| Crystal | Symmetry | Theory | Im ε_inter at ħω = 0.5 eV | Im ε_inter at ħω = 0.75 eV | Im ε_inter at ħω = 1 eV | Im ε_inter at ħω = 1.25 eV | Im ε_inter at ħω = 1.5 eV | Im ε_inter at ħω = 2 eV |
|---|---|---|---|---|---|---|---|---|
| Sr2Pt4SnAs3 | P-4m2 | r²SCAN | 70 | 31 | 25 | 20 | 16 | 11 |